crystal, space group, method, volume per atom [Å³ per atom]
monoclinic Y8NiCu2, C2/m, r2SCAN meta-GGA, 25.8
MgZn7O8, P3m1, r2SCAN meta-GGA, 11.8
Mg8Sn3Si, Pm-3m, r2SCAN meta-GGA, 24.6
Ge3F8, P21/c, HSE06 hybrid DFT, 14.9